DFT results

Calculations on YCrO3 (Pnma) with r2SCAN+U yield a distance to the next valence band of its spin of 0.00 eV.
With DFT (r2SCAN), we obtain for Zr₂NpMg₃N₆ (No. 12) a distance to the next valence band of its spin of 0.08 eV.
Calculations on CoAg₃Na₃Cl₈ (No. 166) with r2SCAN+U yield a distance to the next valence band of its spin of 0.00 eV.
Calculations on TiFeF₆ (No. 71) with r2SCAN+U yield a distance to the next valence band of its spin of 2.24 eV.
Calculations on TcHfBa₂O₆ (No. 225) with DFT (r2SCAN) yield a distance to the next valence band of its spin of 0.35 eV.
Calculations on TlMnSnBr6 (P312) with r2SCAN+U+rVV10 yield a distance to the next valence band of its spin of 0.72 eV.
With r2SCAN+U, we obtain for PaCo₂Ba₂O₆ (No. 166) a distance to the next valence band of its spin of 0.02 eV.
Calculations on Mn₂TlRb₃Br₈ (No. 164) with r2SCAN+U+rVV10 yield a distance to the next valence band of its spin of 0.32 eV.
Calculations on NiP₂O₇ (No. 5) with r2SCAN+U yield a distance to the next valence band of its spin of 0.04 eV.
Calculations on NiPdB₂O₆ (No. 148) with r2SCAN+U yield a distance to the next valence band of its spin of 0.00 eV.
With r2SCAN+rVV10, we obtain for ULa₂Tl₃Te₆ (No. 12) a distance to the next valence band of its spin of 0.00 eV.
Calculations on OsTlCsCl₆ (No. 5) with r2SCAN+rVV10 yield a distance to the next valence band of its spin of 0.41 eV.
With DFT (r2SCAN), we obtain for SrN (C2/m) a distance to the next valence band of its spin of 0.04 eV.
With r2SCAN+U, we obtain for NiMgSiO₄ olivine a distance to the next valence band of its spin of 0.00 eV.
With DFT (r2SCAN), we obtain for Na₂YbC₂O₆F (No. 15) a distance to the next valence band of its spin of 0.00 eV and a distance to the valence top of the other spin of 0.09 eV.
Calculations on Na₂CoC₂O₆ (No. 2) with r2SCAN+U yield a distance to the next valence band of its spin of 0.18 eV.
Calculations on CuCaF₄ (No. 140) with DFT (r2SCAN) yield a distance to the next valence band of its spin of 0.00 eV.
Calculations on CrYF₆ (No. 225) with r2SCAN+U yield a distance to the next valence band of its spin of 0.00 eV.
With r2SCAN+U, we obtain for KCo(SO4)2 (P-1) a distance to the next valence band of its spin of 0.00 eV.
Calculations on Tl2CrHf2S6 (C2/m) with DFT (r2SCAN) yield a distance to the next valence band of its spin of 1.21 eV.
Calculations on CoLi₂GeS₄ (No. 7) with DFT (r2SCAN) yield a distance to the next valence band of its spin of 0.00 eV.
With r2SCAN+rVV10, we obtain for NaAg2PuBr6 (R-3) a distance to the next valence band of its spin of 0.17 eV and a distance to the valence top of the other spin of 0.77 eV.
With r2SCAN+U, we obtain for CsMoP2O7 (P21/c) a distance to the next valence band of its spin of 0.00 eV.
Calculations on V₅O₁₂ (No. 5) with r2SCAN+U yield a distance to the next valence band of its spin of 1.09 eV.
With r2SCAN+rVV10, we obtain for Gd₂GeBr₂ (No. 164) a distance to the next valence band of its spin of 0.01 eV.
Calculations on RuSnCa₂O₆ (No. 14) with DFT (r2SCAN) yield a distance to the next valence band of its spin of 0.54 eV.
Calculations on CrMgTlF₆ (No. 46) with r2SCAN+U yield a distance to the next valence band of its spin of 0.09 eV.
With r2SCAN+U+rVV10, we obtain for VRb₂Cl₅ (No. 42) a distance to the next valence band of its spin of 0.06 eV.
Calculations on NiPd2O2(SeO4) (C2/c) with r2SCAN+U yield a distance to the next valence band of its spin of 0.03 eV.
With DFT (r2SCAN), we obtain for Ag₅KF₈ (No. 1) a distance to the next valence band of its spin of 0.02 eV.
With DFT (r2SCAN), we obtain for NpMgCa₂O₆ (No. 14) a distance to the next valence band of its spin of 0.00 eV and a distance to the valence top of the other spin of 0.56 eV.
With r2SCAN+U, we obtain for BiCr2SbO8 (Cmmm) a distance to the next valence band of its spin of 0.09 eV.